DFT results

With r²SCAN+rVV10, we obtain for orthorhombic NiNb4Te4 (nickel niobium telluride) (space group Pbam) a smallest unscreened plasma frequency for any polarisation direction of 0.56 eV, a maximum plasma frequency of 3.00 eV, a vF (rms) of 2.36 10⁵ m/s, a ρλ of 39.9 10⁻¹⁶ Ω m², a resistivity–mean free path product along the most favorable axis of 14.8 10⁻¹⁶ Ω m² and a resistivity times electron mean free path along the axis where the product is largest of 299.1 10⁻¹⁶ Ω m².